DFT results

## NaLi3SrP2 (space group #160)
r2SCAN meta-GGA results
unit cell volume (hexagonal axes, Z = 3): 410.8 Å³